[PET-OMAD-S (machine-learned potential)] YAlGe in Cmcm: volume of the conventional unit cell (Z = 4) = 237.6 Å³
[GGA-PBE] rock-salt yttrium arsenide in Fm-3m: volume of the conventional unit cell = 198.0 Å³, number of atoms in the cell = 8, volume per atom = 24.75 Å³
[r²SCAN] ZrIr2In in Pmmm: unit cell volume = 68.99 Å³, number of formula units Z = 1
[LDA] Mg4CdS5 in R3m: conventional cell volume (hexagonal axes) = 685.0 Å³, number of formula units Z = 3
[r²SCAN] Sn3HfO8 in C222: volume of the conventional unit cell (24 atoms) = 329.9 Å³
[r²SCAN] U2Mn in P6/mmm (remark: doubtful): volume of the conventional unit cell (3 atoms) = 51.86 Å³
[HSE] LaLuO3 in Pnma: unit cell volume (Z = 4) = 293.4 Å³, volume per atom = 14.67 Å³
[r2SCAN+rVV10] Cs2LiCoBr6 in P-3m1: unit cell volume = 295.2 Å³, number of atoms in the cell = 10
[MACE-MPA-0 (machine-learned potential)] Na3LiC2O6 in Cm: unit cell volume = 297.9 Å³, number of formula units Z = 2
[GGA-PBEsol] Y2W2Se9 in P-1: unit-cell volume (26 atoms) = 637.5 Å³, volume per atom = 24.52 Å³
[PBE+D3(BJ)] 4H-tin(IV) sulfide in P63mc: volume of the unit cell = 134.9 Å³, number of formula units Z = 2
[r²SCAN] YbPdP in I41md: unit-cell volume (Z = 4) = 229.0 Å³
[r²SCAN] Cs3Co2H9 in R3m: unit cell volume (hexagonal axes) = 694.3 Å³, number of formula units Z = 3, volume per atom = 16.53 Å³
[r²SCAN] Sr2InSn in Fm-3m: cell volume = 531.2 Å³, number of atoms in the cell = 16
[GGA-PBEsol] Ge5Si3 in P3m1: conventional cell volume = 172.9 Å³, number of atoms in the cell = 8, volume per atom = 21.61 Å³
[GGA-PBEsol] Ti2TaMo3 in P4mm: unit cell volume = 94.68 Å³, number of formula units Z = 1